r2SCAN predicts that Co2Mn2YLaP4 (No. 21) has a conventional cell volume of 301.5 Å³ and a number of atoms in the cell of 20.
AM05 gives B2 AgMg (No. 221) a unit cell volume of 35.58 Å³, a number of formula units Z of 1 and a volume per atom of 17.79 Å³.
PBEsol gives Ga2ZnRh2Mg (No. 164) a cell volume V (6 atoms) of 85.23 Å³.
PET-MAD-S 1.6 (machine-learned potential) gives Zn4BeTe5 (No. 82) a unit cell volume (20 atoms) of 545.6 Å³.
GAM gives IrKO2 (No. 164) a cell volume of 56.48 Å³ and a number of formula units Z of 1.
PET-OMat-S (machine-learned potential) gives Ba2BiSbO6 (C2/m) a unit cell volume (Z = 2) of 325.2 Å³ and a volume per atom of 16.26 Å³.
PET-OMAD-S (machine-learned potential) gives HfGeSi2O8 (No. 47) a unit cell volume (12 atoms) of 114.1 Å³ and a volume per atom of 9.506 Å³.
rev-vdW-DF2 predicts that PbBaF4 (No. 129) has a unit-cell volume of 212.0 Å³ and a number of atoms in the cell of 12.
r2SCAN+rVV10 gives Cd7MgTe8 (No. 216) a volume of the unit cell (64 atoms) of 2204 Å³ and a volume per atom of 34.44 Å³.
r2SCAN gives SnZr6Si2 (No. 130) a unit cell volume (Z = 4) of 740.9 Å³.
r2SCAN predicts that CuDySi3 (No. 107) has a unit cell volume of 164.9 Å³ and a number of formula units Z of 2.
PBEsol gives ScLiN2I2 (No. 14) a volume of the unit cell (Z = 2) of 324.5 Å³.
EAM (force field) predicts that γ-CuTi has a unit-cell volume of 59.39 Å³ and a number of formula units Z of 2.
HSE06 gives AgScSi (No. 187) a unit cell volume of 52.57 Å³ and a number of formula units Z of 1.
LDA gives Ge3N4 (P31c) a unit cell volume of 345.8 Å³, a number of atoms in the cell of 28 and a volume per atom of 12.35 Å³.
r2SCAN gives Ni9MnLa2 (No. 65) a cell volume of 344.4 Å³ and a number of formula units Z of 2.
PBEsol gives Cd2PbSSe2 (No. 156) a volume of the conventional unit cell (Z = 1) of 139.5 Å³.
r2SCAN predicts that SrAlSi5O2N7 (P1) has a volume of the unit cell of 195.4 Å³ and a number of formula units Z of 1.
MACE-MPA-0 (machine-learned potential) gives Zn2CdMgSe4 (No. 119) a unit cell volume of 334.1 Å³, a number of formula units Z of 2 and a volume per atom of 20.88 Å³.
r2SCAN+rVV10 gives V2AlSe4 (No. 2) a cell volume of 275.1 Å³, a number of atoms in the cell of 14 and a volume per atom of 19.65 Å³.
r2SCAN predicts that Tl2Ba2CaNi2O8 (I4/mmm) has a unit cell volume of 434.7 Å³ and a number of atoms in the cell of 30.
PET-OMAD-S (machine-learned potential) gives Zn2HgCdSe4 (No. 82) a unit cell volume (16 atoms) of 402.9 Å³.
r2SCAN gives ThMg4Cu3O12 (No. 204) a cell volume (40 atoms) of 417.6 Å³.
r2SCAN predicts that Li2IrSb (F-43m) has a conventional cell volume of 240.4 Å³ and a number of atoms in the cell of 16.
SevenNet-l3i5 (machine-learned potential) predicts that VTa4C5 (No. 166) has a conventional cell volume (hexagonal axes) of 325.4 Å³, a number of atoms in the cell of 30 and a volume per atom of 10.85 Å³.
r2SCAN gives Ga3Ru4Hf (No. 47) a cell volume of 114.6 Å³ and a number of atoms in the cell of 8.
r2SCAN gives Zr2Au4Al3 (Cmce) a unit cell volume (Z = 4) of 641.9 Å³ and a volume per atom of 17.83 Å³.
MACE-MPA-0 (machine-learned potential) gives LiO4Cl (No. 63) a cell volume V of 328.9 Å³ and a number of atoms in the cell of 24.
PBEsol gives Sn2NF4Cl (Pmmm) a unit cell volume of 161.5 Å³ and a number of formula units Z of 1.
EAM (force field) predicts that C15 Cu2Mg has a cell volume of 365.0 Å³, a number of formula units Z of 8 and a volume per atom of 15.21 Å³.
LDA gives GaInRu4Fe2 (No. 123) a volume of the conventional unit cell (8 atoms) of 106.4 Å³.
MS2 gives rock salt potassium bromide (No. 225) a cell volume of 287.3 Å³ and a number of atoms in the cell of 8.